Computed values

Compound; Space group; Case; Method; Remark; Result
orthorhombic N2OSi2; Cmc21, no. 36; point defect P_Si; HSE; some electrons of P_Si(-3) may be the host's own; "metastable E(2-/3-) - E_VBM 5.65 eV; metastable E_CBM - E(2-/3-) 0.95 eV"
diamond-cubic Ge; -; B_Ge–N_Ge; r²SCAN; -; metastable E(2-/3-) - E_VBM 0.74 eV
zinc blende CdTe; F-43m, no. 216; I_Te–V_Cd; HSE; -; "metastable E(1+/0) - E_VBM 0.43 eV; metastable E_CBM - E(1+/0) 1.08 eV; metastable E(0/1-) - E_VBM 0.19 eV; metastable E_CBM - E(0/1-) 1.32 eV"
HfO2; Pca21; La on Hf's site next to a vacancy of O; PBE0; -; "metastable E(1-/2-) - E_VBM 5.83 eV; metastable E(2-/3-) - E_VBM 5.77 eV"
alpha-quartz O2Si; -; point defect Li_i; r²SCAN; -; metastable E(1+/0) - E_VBM 6.48 eV
HfZrO4; Pc; La on Zr's site next to a vacancy of O, an ordered alloy; PBE0; -; "metastable E(1-/2-) - E_VBM 5.64 eV; metastable E(2-/3-) - E_VBM 5.57 eV"
cubic In2O3; -; N_O–V_In; PBE0; -; "metastable E(2+/1+) - E_VBM 2.79 eV; metastable E(1+/0) - E_VBM 2.74 eV"
cubic C; Fd-3m, no. 227; Sn_C–Sn_C; HSE; Sn_C–Sn_C(0) may not be converged; "metastable E(0/1-) - E_VBM 4.94 eV; metastable E_CBM - E(0/1-) 0.37 eV"
monoclinic Ga2O3; -; F_O–V_O; r²SCAN; -; "metastable E(3+/2+) - E_VBM 1.89 eV; metastable E(2+/1+) - E_VBM 0.72 eV"
MgO; Fm-3m; Ga on Mg's site; r²SCAN; -; "metastable E(1+/0) - E_VBM 5.10 eV; metastable E(0/1-) - E_VBM 4.72 eV"
hafnon (HfO4Si); -; Al_Si–N_O; r²SCAN; "Al_Si–N_O(+6) has rearranged away from the named sites; Al_Si–N_O(+6) may not be converged"; metastable E(6+/5+) - E_VBM 0.29 eV
β-N4Si3; -; point defect O_i; HSE; the host may rearrange around O_i(-2); "metastable E(1-/2-) - E_VBM 2.41 eV; metastable E_CBM - E(1-/2-) 3.36 eV"
baddeleyite (O2Zr); -; point defect C_O; HSE; -; "metastable E(0/1-) - E_VBM 3.06 eV; metastable E_CBM - E(0/1-) 2.15 eV; metastable E(1-/2-) - E_VBM 2.76 eV; metastable E_CBM - E(1-/2-) 2.45 eV"
cubic SZn; -; Na_Zn–V_Zn; HSE; Na_Zn–v_Zn can rearrange into a lower defect; "metastable E(1-/2-) - E_VBM 1.89 eV; metastable E_CBM - E(1-/2-) 1.49 eV; metastable E(2-/3-) - E_VBM 1.83 eV; metastable E_CBM - E(2-/3-) 1.54 eV"
hexagonal La2O3; P-3m1; Ge on La's site next to N on O's site; HSE; Ge_La–N_O(+5) may not be converged; "metastable E(5+/4+) - E_VBM 1.55 eV; metastable E_CBM - E(5+/4+) 3.75 eV"
cubic O3Sc2; Ia-3, no. 206; Mg_Sc–Mg_Sc; HSE; -; "metastable E(0/1-) - E_VBM 1.56 eV; metastable E_CBM - E(0/1-) 4.14 eV; metastable E(1-/2-) - E_VBM 1.18 eV; metastable E_CBM - E(1-/2-) 4.51 eV"
rutile O2Sn; P42/mnm, no. 136; point defect C_O; r²SCAN; -; "metastable E(3+/2+) - E_VBM -0.02 eV; metastable E(0/1-) - E_VBM 1.20 eV"
zinc blende AsGa; -; O_As–Sn_Ga; r²SCAN; -; "metastable E(2+/1+) - E_VBM 0.01 eV; metastable E(1+/0) - E_VBM 0.00 eV"
wurtzite GaN; P63mc, no. 186; O_N–S_N; HSE; -; "metastable E(1+/0) - E_VBM 2.92 eV; metastable E_CBM - E(1+/0) 0.28 eV"
monoclinic GaInO4Zn; P2/m, no. 10; Mg_Zn–V_Zn, ordered alloy structure; HSE; the host may rearrange around Mg_Zn–v_Zn(0); "metastable E(0/1-) - E_VBM 1.23 eV; metastable E_CBM - E(0/1-) 1.75 eV"
zinc blende AlAs; -; Si_Al–H_i; r²SCAN; -; "metastable E(2+/1+) - E_VBM 0.56 eV; metastable E(1+/0) - E_VBM 0.04 eV"
theta-Al2O3; -; N_O–V_O; r²SCAN; -; "metastable E(1+/0) - E_VBM 3.12 eV; metastable E(0/1-) - E_VBM 3.06 eV"